Simulation summary

Formula & Symmetry & Theory & Result \\
\hline
beta-Cr$_2$N & - & MACE-MPA-0 (machine-learned potential) & unit-cell volume 84.11 Å³; number of atoms in the cell 9; volume per atom 9.346 Å³ \\
orthorhombic Ca$_2$In & No. 62 & PBE & volume of the unit cell 389.2 Å³; number of formula units Z 4; volume per atom 32.43 Å³ \\